[r2SCAN+rVV10] K2CuTaSe4 (Fddd): magnetic moment = 0.00 μB/formula unit
[PBE] TiRhZn (P4/mmm): magnetic moment = 0.00 μB/formula unit
[r2SCAN] L12 Cu3Au (Pm-3m): magnetic moment = 0.00 μB/formula unit
[PBEsol+U] Cs2KCrF6 (Fm-3m): magnetic moment = 3.0 μB/formula unit
[r2SCAN+rVV10] NiPSe3 (C2/m): magnetic moment = 0.00 μB/formula unit
[r2SCAN] Pd3Hg7 (Immm): magnetic moment = 0.00 μB/formula unit
[r2SCAN+rVV10] K2B5C4N3 (Amm2): magnetic moment = 0.00 μB/formula unit
[LDA] Zn3Y2Mn (P4/mmm) (remark: another spin order may be lower): magnetic moment = 3.19 μB/formula unit
[r2SCAN] La7TiNb24O72 (P1): magnetic moment = 0.00 μB/formula unit
[r2SCAN+rVV10] BaMn2OTe2 (Imm2): magnetic moment = 0.00 μB/formula unit
[r2SCAN+rVV10] RbCeAuSe3 (Cmcm): magnetic moment = 0.00 μB/formula unit
[PBE] LaCu (Pm-3m): magnetic moment = 0.00 μB/formula unit
[r2SCAN] Ta2Ru4SnGe (P4/mmm): magnetic moment = 0.00 μB/formula unit
[r2SCAN+U] SrMg6Al6Ti2O20 (R-3): magnetic moment = 0.00 μB/formula unit
[SOGGA] HfTi2CrC4 (C2/m) (remark: another spin order may be lower): magnetic moment = 1.4 μB/formula unit
[r2SCAN+rVV10] Ga4Al2O9 (C2/m): magnetic moment = 0.00 μB/formula unit
[r2SCAN] Lu2GeO5 (C2/c): magnetic moment = 0.00 μB/formula unit
[r2SCAN] LuYMgSnO6 (R3): magnetic moment = 0.00 μB/formula unit
[r2SCAN] Ni4SnGe (Pmn2_1): magnetic moment = 0.00 μB/formula unit
[HSE06] wolframite-type MnMoO4 (P2/c): magnetic moment = 0.00 μB/formula unit
[r2SCAN] AgMg3InS5 (C2/m): magnetic moment = 0.00 μB/formula unit
[SOGGA] Y5ScFe2O2 (Amm2) (remark: doubtful: the run may have ended in a false, metastable or unconverged electronic or spin state): magnetic moment = 0.13 μB/formula unit
[r2SCAN+U] GdCu6O8I (Fm-3m) (remark: the magnetic order is undecided): magnetic moment = 3.00 μB/formula unit
[HSE06] LiFeO2 (Fd-3m): magnetic moment = 5.0 μB/formula unit